Calculated properties

PbO (Cmcm) / r²SCAN+rVV10 / minimum lead–oxygen bond distance d_min: 2.22 Å